* SrTeSe2 [Pm], electrons as charge carriers: HSE06 + SOC S (300 K, doping 1e+18 cm⁻³) -331 uV/K, S (300 K, doping 1e+19 cm⁻³) -158 uV/K, S (300 K, doping 1e+20 cm⁻³) -75 uV/K, S (300 K, doping 1e+21 cm⁻³) -32 uV/K
* Ru2CaP2 [I4/mmm], p-type conduction: r2SCAN + SOC (remark: The undoped crystal's own electrons and holes change the coefficient by 10 μV/K or more up to 10²¹ per cm³ at 300 K, up to 10²¹ at 600 K and up to 10²¹ at 900 K, and the second set's often at heavier doping and lower temperature too. Those values, of which some even have their sign reversed, hang on the overlap, and on giving electrons and holes the same relaxation time. r2SCAN can close a real gap. HSE06 gives these bands no gap) S (300 K, doping 1e+18 cm⁻³) -1 uV/K, S (300 K, doping 1e+19 cm⁻³) -1 uV/K, S (300 K, doping 1e+20 cm⁻³) -1 uV/K, S (300 K, doping 1e+21 cm⁻³) -1 uV/K
* AgBa2Si3 [Fddd], p-type conduction: HSE06 + SOC S (300 K, doping 1e+18 cm⁻³) 127 uV/K, S (300 K, doping 1e+19 cm⁻³) 364 uV/K, S (300 K, doping 1e+20 cm⁻³) 206 uV/K, S (300 K, doping 1e+21 cm⁻³) 47 uV/K
* VAgOF4 [P2_1/c], p-type conduction: HSE06 + SOC (remark: The holes are so heavy that they may hop rather than move in bands, which the calculation assumes) S (300 K, doping 1e+18 cm⁻³) 740 uV/K, S (300 K, doping 1e+19 cm⁻³) 541 uV/K, S (300 K, doping 1e+20 cm⁻³) 343 uV/K, S (300 K, doping 1e+21 cm⁻³) 143 uV/K
* Cd7HgTe8 [F-43m], p-type conduction: HSE06 + SOC S (300 K, doping 1e+18 cm⁻³) 458 uV/K, S (300 K, doping 1e+19 cm⁻³) 264 uV/K, S (300 K, doping 1e+20 cm⁻³) 101 uV/K, S (300 K, doping 1e+21 cm⁻³) 27 uV/K
* LaLiGe2 [Pnma], electrons as charge carriers: HSE06 + SOC S (300 K, doping 1e+18 cm⁻³) 5 uV/K, S (300 K, doping 1e+19 cm⁻³) 5 uV/K, S (300 K, doping 1e+20 cm⁻³) 5 uV/K, S (300 K, doping 1e+21 cm⁻³) 1 uV/K
* Na2BO3H [Pnma], electrons as charge carriers: HSE06 + SOC S (300 K, doping 1e+18 cm⁻³) -410 uV/K, S (300 K, doping 1e+19 cm⁻³) -219 uV/K, S (300 K, doping 1e+20 cm⁻³) -71 uV/K
* double perovskite TaYSr2O6, electrons as charge carriers: r2SCAN + SOC S (300 K, doping 1e+18 cm⁻³) -486 uV/K, S (300 K, doping 1e+19 cm⁻³) -294 uV/K, S (300 K, doping 1e+20 cm⁻³) -144 uV/K, S (300 K, doping 1e+21 cm⁻³) -83 uV/K
* Mg3Cs4H10 [Cmce], p-type conduction: HSE06 + SOC S (300 K, doping 1e+18 cm⁻³) 655 uV/K, S (300 K, doping 1e+19 cm⁻³) 458 uV/K, S (300 K, doping 1e+20 cm⁻³) 264 uV/K, S (300 K, doping 1e+21 cm⁻³) 99 uV/K
* Ti2Pr2O5S2 [I4/mmm], electrons as charge carriers: r2SCAN + SOC (remark: The undoped crystal's own electrons and holes change the coefficient by 10 μV/K or more up to 10¹⁸ per cm³ at 900 K, and the second set's often at heavier doping and lower temperature too. Those values hang on the gap, and on giving electrons and holes the same relaxation time. r2SCAN usually makes a gap too narrow. In the DFT code and without spin-orbit coupling, HSE06 gives these bands a gap of 2.05 eV) S (300 K, doping 1e+18 cm⁻³) -567 uV/K, S (300 K, doping 1e+19 cm⁻³) -369 uV/K, S (300 K, doping 1e+20 cm⁻³) -176 uV/K, S (300 K, doping 1e+21 cm⁻³) -33 uV/K
* LaAuSn [P63mc], electrons: r2SCAN + SOC (remark: The undoped crystal's own electrons and holes change the coefficient by 10 μV/K or more up to 10²¹ per cm³ at 300 K, up to 10²¹ at 600 K and up to 10²¹ at 900 K, and the second set's often at heavier doping and lower temperature too. Those values, of which some even have their sign reversed, hang on the overlap, and on giving electrons and holes the same relaxation time. r2SCAN can close a real gap) S (300 K, doping 1e+18 cm⁻³) -23 uV/K, S (300 K, doping 1e+19 cm⁻³) -26 uV/K, S (300 K, doping 1e+20 cm⁻³) -49 uV/K, S (300 K, doping 1e+21 cm⁻³) -82 uV/K
* Sr2MgMoO6 [I4/m], holes: r2SCAN + SOC S (300 K, doping 1e+18 cm⁻³) 742 uV/K, S (300 K, doping 1e+19 cm⁻³) 544 uV/K, S (300 K, doping 1e+20 cm⁻³) 346 uV/K, S (300 K, doping 1e+21 cm⁻³) 154 uV/K